Computed values

1. ordered Zr$_2$Si$_{0.5}$Ge$_{0.5}$ in P4/mbm, superlattice, 2/2 stacking: DFT-r2SCAN N(E) within ~0.4 eV of E$_F$ 0.484 states/eV per atom
2. ScPd$_5$In$_4$ in P4/mmm, neutral Pd vacancy defect (site 1 of 3), periodic cell with 40 atoms: DFT-PBEsol N(E) within ~0.4 eV of E$_F$ 0.398 states/eV per atom
3. AgGa$_5$ in I4/mcm: TM N(E) within ~0.4 eV of E$_F$ 0.325 states/eV per atom
4. ZrTi$_4$Co in P4/mmm, Hf-for-Zr substitution, 1 out of 4: DFT-PBEsol N(E) within ~0.4 eV of E$_F$ 1.166 states/eV per atom, spin polarization near E$_F$ -0.44 %, net μ$_{spin}$ per cell 0.788 Bohr magnetons, largest atomic spin magnetic moment 0.320 Bohr magnetons